Computed values

According to r2SCAN meta-GGA, Ca4HfAs4 (C2/m) has a magnetic moment of 0.00 μB per formula unit.
At the DFT (PBEsol) level, Ba2IrBiO6 (P-1) (remark: other calculations of this phase find no net moment) shows a magnetic moment of 1.99 μB per formula unit.
According to r²SCAN+U, Magnéli phase V8O15 has a magnetic moment of 10.00 μB per formula unit.
According to r2SCAN meta-GGA, Fe2Pt3 (Fdd2) has a magnetic moment of 7.72 μB per formula unit.
According to r²SCAN+rVV10, Ba8Bi4O3 (I4/mmm) has a magnetic moment of 0.00 μB per formula unit.
According to r²SCAN+rVV10, Cs2Ac3SbTe4 (R-3m) has a magnetic moment of 0.00 μB per formula unit.
At the r2SCAN meta-GGA level, Cs3ZnAlO4 (C2) shows a magnetic moment of 0.00 μB per formula unit.
According to r²SCAN+U, YTi7O12 (C2/c) (remark: the magnetic order is undecided) has a magnetic moment of 7.0 μB per formula unit.
According to r2SCAN meta-GGA, CoPd2 (P63/mmc) has a magnetic moment of 2.75 μB per formula unit.
At the rev-vdW-DF2 level, CsMoO3 (P4mm) shows a magnetic moment of 0.00 μB per formula unit.
At the r²SCAN+U level, CuNbO3F (P-1) shows a magnetic moment of 0.00 μB per formula unit.
At the DFT (PBE) level, SmCOB (Ca4SmO(BO3)3) (Cm) (remark: 4f moments left out) shows a magnetic moment of 0.00 μB per formula unit.
At the r²SCAN+rVV10 level, CsRbMgCd2Te4 (Pbam) shows a magnetic moment of 0.00 μB per formula unit.
At the r2SCAN meta-GGA level, Ca2Pt4AlSi3 (P-4m2) shows a magnetic moment of 0.00 μB per formula unit.
At the DFT (PBE) level, La11Mn4In5Ga4 (Cmmm) (remark: another spin order may be lower) shows a magnetic moment of 11.3 μB per formula unit.
At the r2SCAN meta-GGA level, Sc3CoRuGa4 (P-6) shows a magnetic moment of 0.00 μB per formula unit.
At the r²SCAN+U level, MnSnTeO6 (P-31c) shows a magnetic moment of 0.00 μB per formula unit.
According to DFT-LDA, PuPd2 (Fd-3m) (remark: another spin order may be lower) has a magnetic moment of 5.28 μB per formula unit.
According to r²SCAN+rVV10, SiP6SeCl2 (P2_1/c) has a magnetic moment of 0.00 μB per formula unit.
According to r2SCAN meta-GGA, Ca2In3Al (P3m1) has a magnetic moment of 0.00 μB per formula unit.
At the r2SCAN meta-GGA level, TbFe4Al8 (I4/mmm) (remark: 4f moments left out) shows a magnetic moment of 7.07 μB per formula unit.
According to r2SCAN meta-GGA, RbNiN2 (P4/mmm) has a magnetic moment of 0.00 μB per formula unit.
At the mBEEF level, RbPrO2 (R-3m) (remark: other calculations of this phase find no net moment) shows a magnetic moment of 2.00 μB per formula unit.
According to r²SCAN+U, TaWO5 (P2_1/c) has a magnetic moment of 0.00 μB per formula unit.
At the r2SCAN meta-GGA level, FePdP (P-62m) shows a magnetic moment of 0.00 μB per formula unit.
According to RPBE, Pd2FeCo (Pmm2) (remark: another spin order may be lower) has a magnetic moment of 5.42 μB per formula unit.
According to DFT (PBEsol), NiZrGeAs (P4/nmm) has a magnetic moment of 0.15 μB per formula unit.
According to DFT (PBE), AuBe2 (Fd-3m) has a magnetic moment of 0.00 μB per formula unit.
According to r²SCAN+U, Sr2Cu(AsO4)2 (C2/m) has a magnetic moment of 0.00 μB per formula unit.
According to r2SCAN meta-GGA, Mn3B4 (Immm) has a magnetic moment of 7.07 μB per formula unit.
According to r2SCAN meta-GGA, Zn3Ge5Re4O6N10 (R3m) has a magnetic moment of 0.00 μB per formula unit.
According to r2SCAN meta-GGA, MgAl2SnN4 (Pmn2_1) has a magnetic moment of 0.00 μB per formula unit.